First-principles data

r2SCAN + spin-orbit coupling predicts that ordered Ga0.75Al0.25P (I-42m) has a ratio of electrical conductivity to relaxation time at 900 K without doping of 0.00014 ×10¹⁸ per Ω m s.
HSE06 + spin-orbit coupling predicts that chalcopyrite CdSnP2 (I-42d) has a ratio of electrical conductivity to relaxation time at 900 K without doping of 0.0020 ×10¹⁸ per Ω m s.
HSE06 + spin-orbit coupling predicts that CdGaON (Pca21) has an undoped electrical conductivity over relaxation time along the a axis at 900 K of 0.00027 ×10¹⁸ per Ω m s, a ratio of b-axis electrical conductivity to relaxation time at 900 K without doping of 0.00025 ×10¹⁸ per Ω m s and a relaxation-time-normalized electrical conductivity of the undoped crystal parallel to the c axis at 900 K of 0.00026 ×10¹⁸ per Ω m s.
HSE06 + spin-orbit coupling gives Zr3Pd4Bi2Sb2 (I-42m) a ratio of electrical conductivity to relaxation time at 300 K without doping of 2.7e-05 ×10¹⁸ per Ω m s, a ratio of electrical conductivity to relaxation time at 600 K without doping of 0.019 ×10¹⁸ per Ω m s and a ratio of electrical conductivity to relaxation time at 900 K without doping of 0.23 ×10¹⁸ per Ω m s.
r2SCAN + spin-orbit coupling predicts that strontium disulfide (I4/mcm) has an undoped electrical conductivity over relaxation time along the a axis at 900 K of 0.00053 ×10¹⁸ per Ω m s and a relaxation-time-normalized electrical conductivity of the undoped crystal parallel to the c axis at 900 K of 8.7e-05 ×10¹⁸ per Ω m s.
HSE06 + spin-orbit coupling gives KMgSb (P4/nmm) an undoped electrical conductivity over relaxation time along the a axis at 900 K of 0.00028 ×10¹⁸ per Ω m s and a relaxation-time-normalized electrical conductivity of the undoped crystal parallel to the c axis at 900 K of 2.8e-05 ×10¹⁸ per Ω m s.
HSE06 + spin-orbit coupling predicts that AgAl3As2Te2 (P-4m2) has an undoped electrical conductivity over relaxation time along the a axis at 900 K of 0.0019 ×10¹⁸ per Ω m s and a relaxation-time-normalized electrical conductivity of the undoped crystal parallel to the c axis at 900 K of 0.00010 ×10¹⁸ per Ω m s.
r2SCAN + spin-orbit coupling gives Bi2Ge3Te6 (R3m) (remark: The undoped crystal's own electrons and holes change the coefficient by 10 μV/K or more up to 10²⁰ per cm³ at 300 K, up to 10²⁰ at 600 K and up to 10²⁰ at 900 K, and the second set's often at heavier doping and lower temperature too. Those values, of which some even have their sign reversed, hang on the overlap, and on giving electrons and holes the same relaxation time. r2SCAN can close a real gap. HSE06 gives these bands no gap) a ratio of electrical conductivity to relaxation time at 300 K without doping of 11 ×10¹⁸ per Ω m s, a ratio of electrical conductivity to relaxation time at 600 K without doping of 17 ×10¹⁸ per Ω m s and a ratio of electrical conductivity to relaxation time at 900 K without doping of 22 ×10¹⁸ per Ω m s.
HSE06 + spin-orbit coupling gives silver orthoarsenate (C2/c) a σ/τ (undoped, best-conducting axis, 900 K) of 0.0049 ×10¹⁸ per Ω m s, a σ/τ (no doping, second principal direction, T = 900 K) of 0.0032 ×10¹⁸ per Ω m s and an undoped σ/τ along the least conducting axis at 900 K of 0.0021 ×10¹⁸ per Ω m s.
r2SCAN + spin-orbit coupling gives CuHg2GaS4 (I-4) (remark: The undoped crystal's own electrons and holes change the coefficient by 10 μV/K or more up to 10¹⁸ per cm³ at 300 K, up to 10²⁰ at 600 K and up to 10²⁰ at 900 K, and the second set's often at heavier doping and lower temperature too. Those values, of which some even have their sign reversed, hang on the gap, and on giving electrons and holes the same relaxation time. r2SCAN usually makes a gap too narrow. HSE06 gives these bands a gap of 0.97 eV) a ratio of electrical conductivity to relaxation time at 300 K without doping of 0.075 ×10¹⁸ per Ω m s, a ratio of electrical conductivity to relaxation time at 600 K without doping of 0.76 ×10¹⁸ per Ω m s and a ratio of electrical conductivity to relaxation time at 900 K without doping of 2.0 ×10¹⁸ per Ω m s.
r2SCAN + spin-orbit coupling gives NaCl-type terbium monobismuthide (remark: The undoped crystal's own electrons and holes change the coefficient by 10 μV/K or more up to 10²¹ per cm³ at 300 K, up to 10²¹ at 600 K and up to 10²¹ at 900 K, and the second set's often at heavier doping and lower temperature too. Those values, of which some even have their sign reversed, hang on the overlap, and on giving electrons and holes the same relaxation time. r2SCAN can close a real gap. In the DFT code and without spin-orbit coupling, HSE06 gives these bands no gap) a ratio of electrical conductivity to relaxation time at 300 K without doping of 130 ×10¹⁸ per Ω m s, a ratio of electrical conductivity to relaxation time at 600 K without doping of 130 ×10¹⁸ per Ω m s and a ratio of electrical conductivity to relaxation time at 900 K without doping of 140 ×10¹⁸ per Ω m s.
HSE06 + spin-orbit coupling predicts that KMgBi (P4/nmm) has an undoped electrical conductivity over relaxation time along the a axis at 600 K of 0.051 ×10¹⁸ per Ω m s, an undoped electrical conductivity over relaxation time along the a axis at 900 K of 0.34 ×10¹⁸ per Ω m s and a relaxation-time-normalized electrical conductivity of the undoped crystal parallel to the c axis at 900 K of 0.21 ×10¹⁸ per Ω m s.
r2SCAN + spin-orbit coupling predicts that InSiS3 (P-31m) has a ratio of electrical conductivity to relaxation time at 900 K without doping of 0.00030 ×10¹⁸ per Ω m s.
HSE06 + spin-orbit coupling gives ordered CuGa0.5Al0.5Se2 (I-4) an undoped electrical conductivity over relaxation time along the a axis at 900 K of 9.7e-05 ×10¹⁸ per Ω m s and a relaxation-time-normalized electrical conductivity of the undoped crystal parallel to the c axis at 900 K of 9.7e-05 ×10¹⁸ per Ω m s.
HSE06 + spin-orbit coupling gives cadmium diphosphide (I4122) an undoped electrical conductivity over relaxation time along the a axis at 900 K of 0.00081 ×10¹⁸ per Ω m s and a relaxation-time-normalized electrical conductivity of the undoped crystal parallel to the c axis at 900 K of 0.0031 ×10¹⁸ per Ω m s.
HSE06 + spin-orbit coupling predicts that molybdenum(IV) sulfide (P-6m2) has a ratio of electrical conductivity to relaxation time at 900 K without doping of 0.00020 ×10¹⁸ per Ω m s.